DFT results

1. trigonal Sr3FeGe2O9 [P-3m1, No. 164]: r2SCAN+U spontaneous magnetization 0.28 T, spin polarization at the Fermi level 10 %
2. monoclinic Pd5Au2 [C2/c, No. 15]: r2SCAN spontaneous magnetization 0.14 T, spin polarization at the Fermi level -67 %
3. triclinic Ca6Co3RhO12 [P-1, No. 2]: r2SCAN+U spontaneous magnetization 0.18 T
4. tetragonal La2Rh3PdP4 [P-4m2, No. 115]: r2SCAN spontaneous magnetization 0.013 T, spin polarization at the Fermi level 1 %
5. monoclinic K3Ce2USe6 [C2/m, No. 12]: r2SCAN+rVV10 spontaneous magnetization 0.16 T
6. tetragonal Fe8Cu [I4/mmm, No. 139]: r2SCAN spontaneous magnetization 2.39 T, spin polarization at the Fermi level -64 %
7. NiTa2O6 [P321]: r2SCAN+U spontaneous magnetization 0.079 T
8. monoclinic Eu2Si2O7 [P21/c, No. 14]: r2SCAN spontaneous magnetization 1.05 T
9. Na4MnNp3N8 [P-1]: r2SCAN spontaneous magnetization 0.32 T
10. orthorhombic BaMnO4 [P212121, No. 19]: r2SCAN+U spontaneous magnetization 0.13 T
11. monoclinic Ba2Sr2Cu3CoO12 [Pm, No. 6]: r2SCAN spontaneous magnetization 0.20 T, spin polarization at the Fermi level -45 %
12. orthorhombic FeNi12Rh5 [Cmmm, No. 65]: r2SCAN spontaneous magnetization 0.93 T, spin polarization at the Fermi level -63 %
13. Ni2IrCu [Cmmm]: r2SCAN spontaneous magnetization 0.32 T, spin polarization at the Fermi level -43 %
14. Hf2ZrCu9 [R-3m]: r2SCAN spontaneous magnetization 0.067 T, spin polarization at the Fermi level -9 %
15. monoclinic Cs3Sr(AsO4)2 [C2/m, No. 12]: r2SCAN spontaneous magnetization 0.042 T
16. rhombohedral Rb4U3PuSe8 [R-3m, No. 166]: r2SCAN+rVV10 spontaneous magnetization 0.32 T, spin polarization at the Fermi level 100 %
17. tetragonal CsIrGe [P4/nmm, No. 129]: r2SCAN+rVV10 spontaneous magnetization 0.012 T, spin polarization at the Fermi level 34 %
18. rhombohedral Eu6AsO12 [R-3, No. 148]: r2SCAN spontaneous magnetization 1.56 T, spin polarization at the Fermi level 100 %
19. triclinic Lu2CuPo2O6(SO4)2 [P-1, No. 2]: r2SCAN+U spontaneous magnetization 0.039 T
20. TlMnNpCl6 [P-31c]: r2SCAN+U+rVV10 spontaneous magnetization 0.043 T
21. tetragonal K2FeGeTe4 [I-42m, No. 121]: r2SCAN+rVV10 spontaneous magnetization 0.18 T
22. orthorhombic KNiPu2S4 [Cmcm, No. 63]: r2SCAN spontaneous magnetization 0.56 T, spin polarization at the Fermi level 100 %
23. Ba8SrAu5 [C2/m]: r2SCAN spontaneous magnetization 0.005 T, spin polarization at the Fermi level 0.0 %
24. cubic U4Re7Si6 [Im-3m, No. 229]: r2SCAN spontaneous magnetization 0.099 T, spin polarization at the Fermi level 40 %
25. tetragonal RaCeMn2O5 [P4/mmm, No. 123]: r2SCAN+U spontaneous magnetization 0.066 T, spin polarization at the Fermi level 80 %
26. triclinic Na2InVCl6 [P1, No. 1]: r2SCAN+U+rVV10 spontaneous magnetization 0.092 T
27. orthorhombic KPuTeCl2 [Cmcm, No. 63]: r2SCAN+rVV10 spontaneous magnetization 0.36 T, spin polarization at the Fermi level 100 %
28. monoclinic Sr4Ru4O11 [Pm, No. 6]: r2SCAN spontaneous magnetization 0.39 T, spin polarization at the Fermi level -95 %
29. Ba3LaZn4 [P4/mmm]: r2SCAN spontaneous magnetization 0.012 T, spin polarization at the Fermi level -2 %
30. monoclinic Li2Mn3GeO8 [C2/m, No. 12]: r2SCAN+U spontaneous magnetization 0.25 T
31. hexagonal Hf3Ti3Sn [P63/m, No. 176]: r2SCAN spontaneous magnetization 0.018 T, spin polarization at the Fermi level 7 %
32. Ce2UP3 [P-3m1]: r2SCAN+rVV10 spontaneous magnetization 0.059 T, spin polarization at the Fermi level -54 %